Computed values

Compound & Symmetry & Case & Theory & Unit cell dimension a [Å] & Unit-cell parameter b [Å] & Lattice parameter c [Å] & Crystallographic density Dx [g/cm^3] & Average nearest-neighbor distance ⟨dNN⟩ [Å] & min. Ca–1NN distance [Å] \\
\hline
Ca2La4CoNi3 & #8 & -1% biaxial strain in the (001) plane & r2SCAN meta-GGA & 8.043 & 7.672 & 8.768 & 5.491 & 2.853 & 3.372 \\